Cr3C2(100)/hexagonal Si3N4(10-10) Schottky contact by r2SCAN+rVV10 with HSE06 band edges (remark: this method failed a lab check: a barrier's change between two metals on one substrate) => electron barrier 3.33 eV, hole barrier 2.46 eV
TePBr (P3m1) by r2SCAN+D4 => mean electron effective mass 0.26 electron masses
rutile molybdenum dioxide by HSE06 => calculated least direct gap 0.68 eV, density 6.38 g/cm³ [experiment: MoO2 (monoclinic (distorted rutile), P21/c): density 6.5 g/cm³]
Eu1 Pd1 Si1 (P213) by r2SCAN => mean Bader charge (Eu) 1.35 e, mean Bader charge (Pd) -1.43 e, mean Bader charge (Si) 0.08 e